First-principles data

the InAl3N4(010) surface (No. 8) was studied in DFT-r2SCAN, where its surface ionization potential equals 5.59 eV. Within r2SCAN+rVV10, a random mixed crystal of MgTe0.378Se0.622 (No. 216) is found to have a formation energy of -1.27 eV per atom. Holes in BaSiTe3 (P-1) was studied in HSE06+SOC, where its max. power factor/τ (T = 300 K) equals 9.1 ×10¹⁰ W/(m K² s), its max. power factor/τ (T = 600 K) equals 20 ×10¹⁰ W/(m K² s) and its max. power factor/τ (T = 900 K) equals 26 ×10¹⁰ W/(m K² s). Within DFT-r2SCAN, Sr11Au4In9 (No. 65) is found to have a ρλ along the worst axis of 75.0 ×10⁻¹⁶ Ω m². Within r2SCAN with HSE06 band edges, Cl_{O} in orthorhombic Y2TiO5 (No. 62) (site 4c at 0.49 0.25 0.11) (remark: further charges may be stable) is found to have a FWHM at 300 K of the luminescence from hole capture by a centre of charge 0 of 0.67 eV. GST(0001) with a ruthenium dioxide (110) overlayer was studied in r2SCAN+rVV10 with HSE06 band edges (remark: this method failed a lab check: a barrier's change between two metals on one substrate), where its ΦBn equals 0.36 eV and its ΦBp equals -0.02 eV. Ca2Hf3O8 (No. 12) (at 600 K) was studied in DFT-r2SCAN, where its phonon thermal conductivity along the a axis equals 2.8 W m⁻¹ K⁻¹, its κL along b equals 3.6 W m⁻¹ K⁻¹ and its c-axis lattice thermal conductivity equals 4.4 W m⁻¹ K⁻¹. the a-Ga0.7Ta0.3O1.8–gallium nitride interface was studied in r2SCAN with hybrid band edges (remark: a learned potential made the glass; this method failed a lab check: barrier for electrons), where its electron injection barrier equals 1.284 eV. Within r2SCAN+rVV10, amorphous La2O3-TiO2 (molar ratio 34.2:65.8) (remark: a learned potential made the glass) is found to have a mean Born effective charge (BEC) on lanthanum atoms of 4.29 e, a mean Born effective charge (BEC) on oxygen atoms of -2.52 e and a mean Born effective charge (BEC) on titanium atoms of 4.51 e. BaCaZnP2 (No. 36) (at 300 K) was studied in r2SCAN+rVV10, where its 50% thermal conductivity accumulation frequency equals 42 cm-1 and its 90% thermal conductivity accumulation frequency equals 120 cm-1. Within DFT-r2SCAN, V6RuRh (No. 65) is found to have a compression modulus of 235 GPa. Within DFT-r2SCAN, CrAl5 (No. 15) is found to have an electronic DOS in a window of about ±0.4 eV centered on the Fermi energy of 0.349 states/eV per atom.